Simulation summary

orthorhombic CsNaLiBr<sub>3</sub> (Cmcm, #63) was studied in r2SCAN+rVV10, where its distance to the next valence band equals 0.00 eV.

tetragonal YCu<sub>2</sub>ScO<sub>2</sub>Se<sub>2</sub> (P4mm, #99) was studied in r²SCAN, where its electronic permittivity equals 7.84, its ionic permittivity equals 20.5, its refractive index equals 2.80, its birefringence equals 0.191, its reflectance below the gap equals 0.224 and its electronic polarisability equals 20.7 Å³ per formula unit.

monoclinic Sc<sub>2</sub>AlGe (P2<sub>1</sub>/m, #11) was studied in r²SCAN, where its absorption of a small sphere in water (400 to 700 nm) equals 15 μm²/μm³ and its absorption of a small sphere in water (700 to 1350 nm) equals 8.1 μm²/μm³.

Within r²SCAN, orthorhombic IrS<sub>2</sub> (Pnma, #62) (absolute temperature 300 K) is found to have a lattice thermal conductivity (a) of 13 W/(m K), a lattice thermal conductivity (b) of 46 W/(m K) and a lattice thermal conductivity (c) of 16 W/(m K).